## C16H28N10O10Zn (#2)
r2SCAN + spin-orbit coupling results
valence spin splitting: 0.00 meV
valence spin splitting coefficient α: 0.00 eV Å
conduction spin splitting: 0.00 meV
conduction spin splitting coefficient α: 0.00 eV Å

## K2TeBr4 (#139)
r2SCAN + spin-orbit coupling results
valence spin splitting: 0.00 meV
valence spin splitting coefficient α: 0.00 eV Å
conduction spin splitting: 0.00 meV
conduction spin splitting coefficient α: 0.00 eV Å

## TlLiCsBr3 (#11)
r2SCAN + spin-orbit coupling results
valence spin splitting: 0.00 meV
valence spin splitting coefficient α: 0.00 eV Å
conduction spin splitting: 0.00 meV
conduction spin splitting coefficient α: 0.00 eV Å

## AlKGe2O6 (#15)
r2SCAN + spin-orbit coupling results
valence spin splitting: 0.00 meV
valence spin splitting coefficient α: 0.00 eV Å
conduction spin splitting: 0.00 meV
conduction spin splitting coefficient α: 0.00 eV Å